r²SCAN gives Zr4IrCu3 (space group R-3m) a Fermi-level density of states g(E_F) in the presence of SOC of 0.82 per eV per atom and a cohesive energy with SOC of 5.41 eV atom⁻¹.
r²SCAN gives the (213̄4) surface plane of Bi₆TeO₁₂ (space group R3̄) (outermost layer 2 O, subsurface 2 O and Bi₆TeO₄, from the bulk band edges) an E_vac − E_CBM of 3.08 eV.
HSE06 + SOC predicts that ZrSiSe (space group P4/nmm) has a S (undoped, 600 K) of 14 μV K⁻¹ and a S (undoped, 900 K) of 15 μV K⁻¹.
r2SCAN+U gives VCrLi₂O₄ (space group P4₁22) a modulus of rigidity (G) of 88 GPa and a Young's modulus of elasticity of 218 GPa.